r2SCAN gives Ba₂Pd₄GaGe₃ (P4̄m2, no. 115) a density of states at the Fermi level of 0.66 per eV per atom.
r2SCAN gives Am₂PN₄ (Pnma, no. 62) a density of states at the Fermi level of 0.55 per eV per atom.
r2SCAN predicts that Ta₂RhAu (Pmmm, no. 47) has a density of states at the Fermi level of 0.63 per eV per atom.
r2SCAN gives Y₃Mg₃Ir₂Pd (P6̄2m, no. 189) a density of states at the Fermi level of 0.62 per eV per atom.
r2SCAN gives CrFe₃Rh₄ (P4/mmm, no. 123) a density of states at the Fermi level of 0.58 per eV per atom.
r2SCAN gives TiMo₅Si₂ (P4̄m2, no. 115) a density of states at the Fermi level of 0.43 per eV per atom.
r2SCAN predicts that TiNb12Al3 (Pmmm) has a density of states at the Fermi level of 1.17 per eV per atom.
r2SCAN gives V₇Ru₅ (Cmmm, no. 65) a density of states at the Fermi level of 0.88 per eV per atom.
r2SCAN gives La₂IrPdAu (P4/nmm, no. 129) a density of states at the Fermi level of 0.34 per eV per atom.
r2SCAN predicts that SrCaNi₁₀ (Pmmm, no. 47) has a density of states at the Fermi level of 0.89 per eV per atom.
r2SCAN predicts that MgAg₁₂Al₃ (P4/mmm, no. 123) has a density of states at the Fermi level of 0.28 per eV per atom.
r2SCAN predicts that uranium sesquinitride (Ia3̄, no. 206) has a density of states at the Fermi level of 0.74 per eV per atom.
r2SCAN+rVV10 gives La₇Fe₂Bi₃ (Cmmm, no. 65) a density of states at the Fermi level of 0.50 per eV per atom.
r2SCAN gives SrY₂In₂ (P4/mbm, no. 127) a density of states at the Fermi level of 0.54 per eV per atom.
r2SCAN+rVV10 gives NbVCTe₂ (P3m1, no. 156) a density of states at the Fermi level of 0.24 per eV per atom.
r2SCAN predicts that Ca₂IrInC (P4/mmm, no. 123) has a density of states at the Fermi level of 0.24 per eV per atom.
r2SCAN gives Pd₃Au (Pmmn, no. 59) a density of states at the Fermi level of 1.13 per eV per atom.
r2SCAN gives La₂ThRe₂N₆ (I4/mmm, no. 139) a density of states at the Fermi level of 0.24 per eV per atom.
r2SCAN gives Ti₃WNi₂ (P4/mmm, no. 123) a density of states at the Fermi level of 1.06 per eV per atom.
r2SCAN predicts that NiRh3B2 (C2/m) has a density of states at the Fermi level of 0.57 per eV per atom.
r2SCAN predicts that SrMg₉Zn₃ (C2/m, no. 12) has a density of states at the Fermi level of 0.36 per eV per atom.
r2SCAN gives Ba₂NiPt₃Sb₄ (P4̄m2, no. 115) a density of states at the Fermi level of 0.57 per eV per atom.
r2SCAN predicts that TaWB₂ (Amm2, no. 38) has a density of states at the Fermi level of 0.33 per eV per atom.
r2SCAN gives Ba₃Au₂Ge₂ (Immm, no. 71) a density of states at the Fermi level of 0.51 per eV per atom.